DFT results

Q: What does DFT (r2SCAN) give for TlCrS2 (space group R3m)?
A: The electron DOS effective mass is 1.1 m_e, the effective DOS Nc (T = 300 K) is 2.7e+19 per cm³, the ΔE to next CB (same spin) is 1.37 eV, the opposite-spin CB edge relative to the overall CB minimum is 0.25 eV, the hole effective mass mh* is 0.61 m_e and the hole DOS mass mdh is 0.60 m_e.

Q: What does r2SCAN+rVV10 give for SrSb (space group P-62m)?
A: The plasma frequency is 0.27 eV, the Fermi velocity vF (rms) is 2.53 ×10⁵ m/s, the ωp,min is 0.13 eV, the ħω_p (max) is 0.43 eV and the ρλ product along the best axis is 916 ×10⁻¹⁶ Ω m².

Task: estimate the DFT (r2SCAN) result for Ba4Ag2O (space group P21/m).
Answer: barium 5d density of states at the Fermi energy per eV per barium atom 0.57, silver 4d density of states at the Fermi energy per eV per silver atom 0.013 and oxygen 2p density of states at the Fermi energy per eV per oxygen atom 0.045

Task: estimate the DFT (r2SCAN) result for La2Pt6ZnP (space group Pmmn).
Answer: volume-normalised absorption cross-section of a small spherical particle in water over 400–700 nm 17 μm²/μm³ and volume-normalised absorption cross-section of a small spherical particle in water over 700–1350 nm 6.2 μm²/μm³

Task: estimate the r2SCAN shifted to the HSE06 gap + spin-orbit coupling result for Bi2S6O21 (space group P-1).
Answer: n at 589 nm along the indicatrix axis 44° from the crystallographic c axis 1.79, n (λ = 589 nm, E at 37° to a) 1.80 and n(589 nm, E nearly ⊥ ac) 1.83

Task: estimate the HSE06 + spin-orbit coupling result for electrons in NaLi2AsO4 (space group Pmn21).
Answer: Seebeck coefficient at 600 K and a carrier concentration of 1e+18 cm⁻³ -498 μV K⁻¹, Seebeck coefficient at 600 K and a carrier concentration of 1e+19 cm⁻³ -302 μV K⁻¹ and Seebeck coefficient at 600 K and a carrier concentration of 1e+20 cm⁻³ -127 μV K⁻¹

Task: estimate the r2SCAN+U result for NiTi2O5 (space group C2/c) (at 600 K).
Answer: phonon thermal conductivity 4.5 W m-1 K-1, lattice thermal conductivity κl in the absence of isotopic disorder 4.5 W m-1 K-1, phonon thermal conductivity κph in grains of size 100 nm 3.7 W m-1 K-1, lattice thermal diffusivity 1.2 mm²/s, CV per unit volume 3.64 MJ/(m³ K) and specific-heat-weighted anharmonic phonon linewidth in percent of frequency 5.3

Q: What does DFT (r2SCAN) give for Pb3Ga3Ge2SbO14 (space group P321)?
A: The Vzz at the Pb nucleus is 11.8 ×10²¹ V/m², the ηQ(Pb) is 0.30, the Vzz at the Ga nucleus is -4.77 ×10²¹ V/m², the ηQ(Ga) is 0.18, the unsigned quadrupole coupling constant (QCC) of Ga is 19.7 MHz and the max. NQR freq. (Ga) is 9.91 MHz.

Q: What does DFT (r2SCAN) give for Ni4ZnSb (space group C2/m)?
A: The volume-normalised absorption cross-section of a small spherical particle in water over 400–700 nm is 24 μm²/μm³ and the volume-normalised absorption cross-section of a small spherical particle in water over 700–1350 nm is 6.1 μm²/μm³.

Q: What does SevenNet-0 (machine-learned potential) give for Cd2Zn3O5 (space group R3m)?
A: The min. optical phonon freq. at Γ (imag. as negative) is 35.26 1/cm.

Task: estimate the PET-MAD corrected by r2SCAN+U, by classical dynamics result for BaPb2F6 (space group Immm) (element: F, temperature: 800, vacancies: 0) (remark: from a line fitted to a curved Arrhenius plot).
Answer: Arrhenius activation energy of fluorine diffusivity in the pristine bulk crystal from MD simulations using a DFT-corrected machine-learning potential 0.42 eV

Q: What does DFT (r2SCAN) give for Ca2Pd3As2 (space group C2/m)?
A: The elastic modulus c11 is 125 GPa, the elastic modulus c12 is 65.9 GPa, the elastic modulus c13 is 42.0 GPa, the elastic modulus c22 is 126 GPa, the elastic modulus c23 is 55.6 GPa and the elastic modulus c33 is 163 GPa.

Q: What does AM05 give for LaVSe4 (space group I4_1/a)?
A: The hole effective mass mh* harmonically averaged over directions is 1.005 m_e.

Q: What does DFT (r2SCAN) give for Ba3CaPb2O6 (space group P-3m1)?
A: The V/N is 19.6 Å^3/atom.

Task: estimate the r2SCAN+rVV10 result for C2H11N2O4P (space group P21/c).
Answer: energy above the convex hull 61 meV/atom, cohesive energy Ec 4.13 eV/atom and theoretical density 1.62 g cm⁻³

Task: estimate the DFT (r2SCAN) result for Li4LaBi2 (space group P4_2/mnm).
Answer: V/N 23.7 Å^3/atom

Q: What does DFT (r2SCAN) give for CdP4 (space group P2_1/c)?
A: The ratio of bulk to shear moduli (K/G) is 1.98, the longitudinal elastic wave velocity (vl) is 5.32 km s⁻¹, the shear sound velocity is 2.92 km s⁻¹, the mean sound velocity vm is 3.26 km s⁻¹, the Debye temperature is 353 K and the minimum lattice thermal conductivity κ_min is 0.82 W m-1 K-1.

Q: What does RPBE give for zinc blende InP (space group F-43m)?
A: The bulk modulus B is 54 GPa.
Experiment gives it a bulk modulus of 72.5 GPa.

Task: estimate the PET-OMat-S (machine-learned potential) result for Nb3Ga4 (space group Immm).
Answer: V/N 16.8 Å^3/atom

Task: estimate the r2SCAN+U result for Ti2V2O7 (space group P1).
Answer: specific heat at constant volume at 298 K 0.655 kJ/(kg K)

Task: estimate the DFT (r2SCAN) result for Hf4PdZn (space group Cmmm).
Answer: colour parameter L* 77, a* coordinate in CIELAB color space 2, b* -2 and CIELAB chroma 3

Q: What does DFT (r2SCAN) give for Cu(SO2)2(PF6)2 (space group Fdd2)?
A: The hole effective mass along [010] is 16 m_e and the effective mass of holes in the a direction is 24 m_e.

Task: estimate the r2SCAN+U result for a chemically disordered alloy of Ta2V0.25Mg0.75O6 (space group P4_2/mnm).
Answer: formation enthalpy -3.18 eV/atom

Q: What does DFT (PBEsol) give for Sn5STe4 (space group R-3m) (external pressure of 2 GPa)?
A: The V/N is 28.3 Å^3/atom.